| crystal | symmetry | functional | result |
|---|---|---|---|
| GdHO | F-43m | DFT-r2SCAN | total spin moment 0.00 μB/formula unit |
| lithium lutetium oxide LiLuO2 | I41/amd | DFT-r2SCAN | total magnetic moment per formula unit 0.00 μB |